Calculated properties

| crystal | symmetry | theory | remark | result |
|---|---|---|---|---|
| Ag9In4 with Pt on 7 of 36 Ag sites and Sn on 6 of 16 In sites | - | r2SCAN | it fails the test of stability | excess volume relative to the pure elements -6.41 %; formation energy (E_form) -0.152 eV/atom; energy with respect to the most stable combination of other phases 0.085 eV/atom |
| Sc3TiSn2N2 | No. 156 | PBEsol+DMFT | - | electronic heat capacity coefficient 8.056 mJ/(mol K²) |